When AuLaTe2 (space group Pbcm) is calculated with r²SCAN+rVV10, the isochoric heat capacity (50 K) is 57.2 J/(mol K), the isochoric heat capacity (100 K) is 84.0 J/(mol K), the isochoric heat capacity (200 K) is 95.2 J/(mol K), the isochoric heat capacity (298 K) is 97.6 J/(mol K), the isochoric heat capacity (600 K) is 99.2 J/(mol K) and the isochoric heat capacity (1000 K) is 99.6 J/(mol K).
When melt-quenched amorphous SiMgON (23.5 at.% Si, 20.1 at.% Mg, 35 at.% O and 21.4 at.% N) is calculated with r²SCAN+rVV10 (remark: a learned potential made the glass), the vibrational entropy at 300 K is 1.64 k_B per atom and the zero-point energy is 94.3 meV/atom.
We ran r²SCAN+rVV10 on amorphous B56Si44 oxide (remark: a learned potential made the glass) and found that its vibrational entropy at 300 K is 1.66 k_B per atom and its zero-point energy is 118 meV/atom.
We ran r²SCAN+U on O7Si2V2 (space group Fd-3m) and found that its vibrational entropy (50 K) is 4 J/(mol K), its vibrational entropy (100 K) is 23 J/(mol K), its vibrational entropy (200 K) is 78 J/(mol K), its vibrational entropy (298 K) is 138 J/(mol K), its vibrational entropy (600 K) is 285 J/(mol K) and its vibrational entropy (1000 K) is 414 J/(mol K).
When melt-quenched amorphous silicon lithium oxide (Li/(Si+Li) = 0.28) is calculated with r²SCAN+rVV10 (remark: a learned potential made the glass), the vibrational entropy at 300 K is 1.76 k_B per atom and the zero-point energy is 99.0 meV/atom.
We ran r²SCAN+U on BaCrP2O7 (space group P-1) and found that its isochoric heat capacity (50 K) is 37 J/(mol K), its isochoric heat capacity (100 K) is 84 J/(mol K), its isochoric heat capacity (200 K) is 145 J/(mol K), its isochoric heat capacity (298 K) is 184 J/(mol K), its isochoric heat capacity (600 K) is 239 J/(mol K) and its isochoric heat capacity (1000 K) is 260 J/(mol K).
When Ti5Mn4Fe (space group P4/mmm) is calculated with PBEsol+DMFT, the electronic heat capacity coefficient γ is 40.95 mJ/(mol K²).
We ran r2SCAN on AgIn co-doped with Ni (4 of 10 Ag sites) and Zn (4 of 10 In sites) (remark: it fails the test of stability) and found that its volume change on forming from the elements is -8.56 %, its heat of formation is -0.0494 eV/atom and its energy above competing phases is 0.096 eV/atom.